Calculated properties

According to Boltzmann equation in r²SCAN, scheelite-type SrZnF₄ (temperature: 300) has an average lattice thermal conductivity at room temperature from the Boltzmann transport equation with r2SCAN of 1.88 W/(m K).